{"compound": "Mo3Ru", "space_group": "P2/m", "method": "MGGAC", "density of states within about 0.2 eV of the Fermi level [states/eV per atom]": 0.916, "mean Fermi velocity [10⁵ m/s]": 4.564}
{"compound": "monoclinic Mo2WSe6", "space_group": "C2/m", "method": "r²SCAN", "density of states within about 0.2 eV of the Fermi level [states/eV per atom]": 0.515}
{"compound": "tetragonal La2Ni2AlSi", "space_group": "P4mm", "method": "HSE06", "density of states within about 0.2 eV of the Fermi level [states/eV per atom]": 0.452, "shear modulus (Hill average) [GPa]": 23.58, "Young's modulus (Hill average) [GPa]": 61.89, "elastic constant C11 [GPa]": 135.1, "elastic constant C12 [GPa]": 37.27, "elastic constant C13 [GPa]": 37.54}
{"compound": "SnTe2", "space_group": "P63mc", "system": "-3% biaxial strain in the (0001) plane", "method": "HSE06", "density of states within about 0.2 eV of the Fermi level [states/eV per atom]": 0.227}
{"compound": "monoclinic Hf2Nb2C3", "space_group": "C2/m", "system": "(001) surface plane, 5.3 Å thin film", "method": "rev-vdW-DF2", "density of states within about 0.2 eV of the Fermi level [states/eV per atom]": 0.770}
{"compound": "cubic MgPd2In", "space_group": "Fm-3m", "method": "rVV10", "density of states within about 0.2 eV of the Fermi level [states/eV per atom]": 0.393, "mean Fermi velocity [10⁵ m/s]": 9.402}
{"compound": "CdI2-type zirconium ditelluride", "system": "+4.5% [1-100] uniaxial strain", "method": "LDA (VWN)", "density of states within about 0.2 eV of the Fermi level [states/eV per atom]": 0.308, "mean Fermi velocity [10⁵ m/s]": 3.883}
{"compound": "tetragonal YCu2Si2", "space_group": "I4/mmm", "method": "vdW-DF3-opt2", "density of states within about 0.2 eV of the Fermi level [states/eV per atom]": 0.234}
{"compound": "δ-Pd2Al3", "system": "+1% [1-100] uniaxial strain", "method": "PBEsol", "density of states within about 0.2 eV of the Fermi level [states/eV per atom]": 0.232, "energy relative to the unstrained cell [meV/atom]": 0.826, "uniaxial stress, positive in tension [GPa]": 1.687}
{"compound": "orthorhombic Hf2PdN", "space_group": "Cmcm", "system": "+3% strain along the [100] axis, no transverse cell relaxation", "method": "HSE12s", "density of states within about 0.2 eV of the Fermi level [states/eV per atom]": 0.518}
{"compound": "cubic CaMg2La", "space_group": "Fm-3m", "method": "LDA", "density of states within about 0.2 eV of the Fermi level [states/eV per atom]": 0.973, "mean Fermi velocity [10⁵ m/s]": 3.338}
{"compound": "tetragonal Hf2VIn", "space_group": "P4/mmm", "method": "optB88-vdW", "density of states within about 0.2 eV of the Fermi level [states/eV per atom]": 1.073, "mean Fermi velocity [10⁵ m/s]": 2.838}
{"compound": "rhombohedral Lu2RuNi3", "space_group": "R-3m", "system": "(10-10) plane strained biaxially by -1.2%", "method": "r2SCAN+rVV10+SOC", "density of states within about 0.2 eV of the Fermi level [states/eV per atom]": 0.894}
{"compound": "Ta2WC3", "space_group": "I4/mmm", "system": "(110) surface, 8.8 Å film", "method": "MVS", "density of states within about 0.2 eV of the Fermi level [states/eV per atom]": 0.404}
{"compound": "tetragonal ordered Hf0.5Ti0.5Rh3", "space_group": "P4/mmm", "system": "(001) plane strained biaxially by +2.4%, remaining dimensions unchanged", "method": "r²SCAN", "density of states within about 0.2 eV of the Fermi level [states/eV per atom]": 0.912, "energy relative to the unstrained cell [meV/atom]": 26.79, "mean in-plane stress, positive in tension [GPa]": 11.53}
{"compound": "rhombohedral Nb2Mo3Al", "space_group": "R-3m", "method": "AM05+SOC", "density of states within about 0.2 eV of the Fermi level [states/eV per atom]": 0.495}
{"compound": "rhombohedral Mg2Ir3Ga", "space_group": "R-3m", "method": "PBEsol", "density of states within about 0.2 eV of the Fermi level [states/eV per atom]": 0.943, "shear modulus (Hill average) [GPa]": 57.55, "Young's modulus (Hill average) [GPa]": 155.8, "elastic constant C11 [GPa]": 276.9, "elastic constant C12 [GPa]": 166.4, "elastic constant C13 [GPa]": 109.2}
{"compound": "monoclinic Ca2HfZrP4", "space_group": "P2/m", "system": "at the lattice parameters of Sr2HfZrP4", "method": "PBEsol+SOC", "density of states within about 0.2 eV of the Fermi level [states/eV per atom]": 0.149}
{"compound": "tetragonal Fe6PtPdNi2", "space_group": "P4mm", "system": "(001) plane strained biaxially by -4.5%, remaining dimensions unchanged", "method": "PBEsol", "density of states within about 0.2 eV of the Fermi level [states/eV per atom]": 0.860, "spin polarisation near the Fermi level [%]": -3.92, "largest spin moment on one atom [μB]": 2.641, "energy relative to the unstrained cell [meV/atom]": 48.51, "mean in-plane stress, positive in tension [GPa]": -15.57}
{"compound": "orthorhombic Pd3CuZn", "space_group": "Cmcm", "method": "HISS", "remark": "doubtful", "density of states within about 0.2 eV of the Fermi level [states/eV per atom]": 0.240}